Formula	Symmetry	Method	Volume of the unit cell (Z = 2) [Å³]
wurtzite GaN	P6_3mc, no. 186	PBEsol	45.44